| compound | space group | functional | standard entropy at 298.15 K [J/(mol K)] | experimental value |
|---|---|---|---|---|
| wurtzite zinc sulfide (ZnS) | P6_3mc, No. 186 | DFT-PBEsol | 58.94 | ZnS (sphalerite, F-43m): standard entropy 57.7 J/(mol K) (298.15 K) |